DFT results

Within DFT-r2SCAN, La₂Ni₂Rh (Immm, No. 71) is found to have a mean Bader basin volume (La) of 21.5 Å³, a mean Bader basin volume (Ni) of 16.3 Å³ and a mean Bader basin volume (Rh) of 22.2 Å³.
Within DFT-r2SCAN, Sr₂ScSnO₆ (Fm-3m, No. 225) is found to have a mean Bader basin volume (Sr) of 17.1 Å³, a mean Bader basin volume (Sc) of 7.8 Å³, a mean Bader basin volume (Sn) of 9.2 Å³ and a mean Bader basin volume (O) of 14.2 Å³.
Within DFT-r2SCAN, W₃B (Cmcm, No. 63) is found to have a mean Bader basin volume (W) of 14.6 Å³ and a mean Bader basin volume (B) of 9.3 Å³.
Ag4ZnGa3 (Immm) was studied in DFT-r2SCAN, where its mean Bader basin volume (Ag) equals 17.8 Å³, its mean Bader basin volume (Zn) equals 14.7 Å³ and its mean Bader basin volume (Ga) equals 16.6 Å³.
Within r2SCAN+rVV10, Cs2PSe5 (P-1) is found to have a mean Bader basin volume (Cs) of 39.4 Å³, a mean Bader basin volume (P) of 15.4 Å³ and a mean Bader basin volume (Se) of 36.5 Å³.
Within DFT-r2SCAN, Mg₅ZnGa₂ (P6₃/mmc, No. 194) is found to have a mean Bader basin volume (Mg) of 8.2 Å³, a mean Bader basin volume (Zn) of 34.4 Å³ and a mean Bader basin volume (Ga) of 43.3 Å³.
Within DFT-r2SCAN, CaCu9Cd2 (P4/mbm) is found to have a mean Bader basin volume (Ca) of 13.3 Å³, a mean Bader basin volume (Cu) of 13.8 Å³ and a mean Bader basin volume (Cd) of 17.9 Å³.
Within DFT-r2SCAN, AcPdRuO6 (P-31c) is found to have a mean Bader basin volume (Pd) of 11.0 Å³, a mean Bader basin volume (Ac) of 22.6 Å³, a mean Bader basin volume (Ru) of 9.9 Å³ and a mean Bader basin volume (O) of 13.8 Å³.
BaSnV₂O₈ (C2/m, No. 12) was studied in DFT-r2SCAN, where its mean Bader basin volume (Ba) equals 25.8 Å³, its mean Bader basin volume (Sn) equals 9.7 Å³, its mean Bader basin volume (V) equals 7.7 Å³ and its mean Bader basin volume (O) equals 17.0 Å³.
Within DFT-r2SCAN, Y₂PtAl₆Ge₄ (R-3m, No. 166) is found to have a mean Bader basin volume (Y) of 16.5 Å³, a mean Bader basin volume (Pt) of 40.0 Å³, a mean Bader basin volume (Al) of 8.1 Å³ and a mean Bader basin volume (Ge) of 34.5 Å³.
Within DFT-r2SCAN, YbIr₆Si₄ (P-6m2, No. 187) is found to have a mean Bader basin volume (Yb) of 14.0 Å³, a mean Bader basin volume (Ir) of 18.6 Å³ and a mean Bader basin volume (Si) of 8.9 Å³.
Sr3Rh4Al12 (P63/mmc) was studied in DFT-r2SCAN, where its mean Bader basin volume (Sr) equals 17.5 Å³, its mean Bader basin volume (Rh) equals 33.9 Å³ and its mean Bader basin volume (Al) equals 12.2 Å³.
Tl₂Se₃O₇ (P-1, No. 2) was studied in DFT-r2SCAN, where its mean Bader basin volume (Tl) equals 32.1 Å³, its mean Bader basin volume (Se) equals 16.8 Å³ and its mean Bader basin volume (O) equals 15.8 Å³.
Within DFT-r2SCAN, Ba₂AgIn₂ (C2/m, No. 12) is found to have a mean Bader basin volume (Ba) of 32.2 Å³, a mean Bader basin volume (Ag) of 30.3 Å³ and a mean Bader basin volume (In) of 39.0 Å³.
Within DFT-r2SCAN, SrLaGa3 (Cmcm) is found to have a mean Bader basin volume (Sr) of 22.9 Å³, a mean Bader basin volume (La) of 24.7 Å³ and a mean Bader basin volume (Ga) of 28.6 Å³.
BaZnIn₂Al (I-4m2, No. 119) was studied in DFT-r2SCAN, where its mean Bader basin volume (Ba) equals 28.3 Å³, its mean Bader basin volume (Zn) equals 21.5 Å³, its mean Bader basin volume (In) equals 30.8 Å³ and its mean Bader basin volume (Al) equals 19.6 Å³.